{"formula": "tetragonal Fe4IrPdGe2", "sg": "P-4m2", "xc": "HSE06 hybrid DFT", "remark": "another spin order may be lower", "magnetic moment [μB per formula unit]": 12.06}
{"formula": "orthorhombic Ru2IrO7", "sg": "Pnma", "xc": "r2SCAN+rVV10", "total magnetic moment [μB/formula unit]": 0.00}
{"formula": "monoclinic TiRuO4", "sg": "P21/c", "xc": "r2SCAN meta-GGA", "net magnetic moment [μB per formula unit]": 0.00}
{"formula": "trigonal Pb4La4Ti7O24", "sg": "P3", "xc": "r2SCANh", "magnetic moment [μB/formula unit]": 0.00}
{"formula": "tetragonal NaTl2Bi", "sg": "P4/mmm", "xc": "DFT (PBEsol)", "magnetic moment per formula unit [μB]": 0.00}
{"formula": "Sr2ScFe3O9", "sg": "P-3m1", "xc": "DFT (PBEsol)", "remark": "another spin order may be lower", "magnetic moment per formula unit [μB]": 9.33}
{"formula": "trigonal AgCu5I6", "sg": "P3m1", "xc": "r2SCAN+rVV10", "net magnetisation per formula unit [μ_B]": 0.00}
{"formula": "triclinic HfSiF8", "sg": "P-1", "xc": "r2SCAN+rVV10", "magnetic moment [μB/formula unit]": 0.00}
{"formula": "Cr2PtAu", "sg": "I4/mmm", "xc": "DFT (PBE)", "magnetic moment per formula unit [μB]": 0.00}
{"formula": "LiRhIn2", "sg": "Fm-3m", "xc": "r2SCAN+rVV10", "magnetic moment per formula unit [μB]": 0.00}
{"formula": "FeNi4Zn2Sn", "sg": "P4/mmm", "xc": "HSE06 hybrid DFT", "remark": "not the ground state", "total magnetic moment per formula unit [μB]": 5.54}
{"formula": "K2HgTe2", "sg": "Ibam", "xc": "r2SCAN+rVV10", "magnetic moment per formula unit [μB]": 0.00}
{"formula": "monoclinic ZrMnAu4", "sg": "C2/m", "xc": "optPBE-vdW", "remark": "another spin order may be lower", "net moment [μB/formula unit]": 4.28}
{"formula": "trigonal WReS3Se", "sg": "P3m1", "xc": "DFT (PBE)", "remark": "another spin order may be lower", "magnetic moment per formula unit [μB]": 0.56}
{"formula": "tetragonal Mo2GeB2", "sg": "P4/mbm", "xc": "r2SCAN meta-GGA", "magnetic moment [μB per formula unit]": 0.00}
{"formula": "tetragonal CrFe3Ir4", "sg": "I4/mmm", "xc": "r2SCAN meta-GGA", "total magnetic moment [μB/formula unit]": 1.17}